{"compound": "monoclinic ZrSnGe2O7", "space_group": "C2", "method": "r2SCAN meta-GGA", "average partial charge on zirconium by Bader partitioning [e]": 2.72, "average partial charge on tin by Bader partitioning [e]": 1.53, "average partial charge on germanium by Bader partitioning [e]": 2.51, "average partial charge on oxygen by Bader partitioning [e]": -1.32}
{"compound": "monoclinic AgBSe2", "space_group": "C2/m", "method": "DFT (PBEsol)", "frequency of the lowest Γ-point optical mode (negative values denote imaginary frequencies) [cm^-1]": 69.59}